{"compound": "Mn₆GaPdN₂", "space_group": "No. 225", "method": "LDA", "unit-cell volume [Å³]": 402.2, "number of atoms in the cell": 40, "volume per atom [Å³]": 10.06}
{"compound": "In₂GaAlAs₃P", "space_group": "No. 8", "method": "PBEsol", "conventional cell volume (16 atoms) [Å³]": 394.0}
{"compound": "RbTiBr₃", "space_group": "No. 2", "method": "r2SCAN+U+rVV10", "unit cell volume (Z = 2) [Å³]": 308.2, "volume per atom [Å³]": 30.82}
{"compound": "CsCl-type TiZn", "method": "MACE-MPA-0 (machine-learned potential)", "volume of the unit cell [Å³]": 30.93, "number of atoms in the cell": 2}
{"compound": "InAlSb₂", "space_group": "No. 115", "method": "PBEsol", "unit cell volume [Å³]": 127.3, "number of formula units Z": 1, "volume per atom [Å³]": 31.83}
{"compound": "UB₁₂", "space_group": "No. 225", "method": "PBEsol", "cell volume [Å³]": 406.6, "number of formula units Z": 4, "volume per atom [Å³]": 7.818}
{"compound": "SrCd2Ga2", "space_group": "I4/mmm", "method": "LDA", "unit-cell volume (Z = 2) [Å³]": 217.9}
{"compound": "Ge₅Sn", "space_group": "No. 164", "method": "PET-OMAD-S (machine-learned potential)", "volume of the unit cell [Å³]": 296.3, "number of formula units Z": 2}